First-principles data

Pmmn Cu3Al(021) on P63/mmc WS2(0001) by r2SCAN+rVV10 -> shortest interatomic distance across the interface 2.48 angstrom, interfacial dipole energy 0.18 eV
ZrN(100)/K2PtCl4(111) by r2SCAN+rVV10 -> shortest interatomic distance across the interface 2.57 angstrom, interfacial dipole energy -1.67 eV